r2SCAN meta-GGA gives cubic CoIn₁₂La₄ in Im3̄m a G of 38.3 GPa, a Young's modulus E of 94.4 GPa, a Poisson ratio (ν) of 0.23, a D_calc of 7.62 g/cm^3, a bulk modulus of 59.0 GPa and a universal anisotropy factor AU of 0.00.

r2SCAN meta-GGA gives Sr4Mg3Zn in P4/mmm a G of 13.5 GPa, a Young's modulus E of 33.6 GPa, a Poisson ratio (ν) of 0.25, a D_calc of 2.91 g/cm^3, a bulk modulus of 22.0 GPa and a universal anisotropy factor AU of 1.5.

r2SCAN meta-GGA predicts that cubic CuSr₄ in Pm3̄m has a G of 7.3 GPa, a Young's modulus E of 19.1 GPa, a Poisson ratio (ν) of 0.31, a D_calc of 2.93 g/cm^3, a bulk modulus of 17.0 GPa and a universal anisotropy factor AU of 0.98.

r2SCAN meta-GGA predicts that tetragonal CrPd₆Zn in P4/mmm has a G of 54.0 GPa, a Young's modulus E of 146 GPa, a Poisson ratio (ν) of 0.36, a D_calc of 10.7 g/cm^3, a bulk modulus of 169 GPa and a universal anisotropy factor AU of 1.2.